Crystal	Symmetry	Theory	DOS at E_F [per eV per atom]
DyNiB4	I4/mmm, #139	DFT (r2SCAN)	0.28
TiVFeRu	P4mm, #99	DFT (r2SCAN)	0.68
Y2RhGe2	C2/m	DFT (r2SCAN)	0.40
Mg2Zr2Pt3	R3m, #160	DFT (r2SCAN)	0.12